Compound & Space group & Functional & Bulk modulus [GPa] \\
\hline
Co$_8$Ti & #139 & EAM (force field) & 166 \\